Q: What does rMS-RPBEl give for AgCu4Sn (F-43m)?
A: The E_form is 0.00 eV/atom.

Task: estimate the r2SCAN+rVV10 result for C12H11NO6 (P-1, #2).
Answer: E_form -0.29 eV/atom

Task: estimate the DFT (r2SCAN) result for In2PS (I41/amd, #141).
Answer: E_form -0.42 eV/atom

Task: estimate the DFT (r2SCAN) result for a statistically disordered mixed crystal of CuB0.5Al0.5Se2 (I-42d, #122).
Answer: E_form -0.44 eV/atom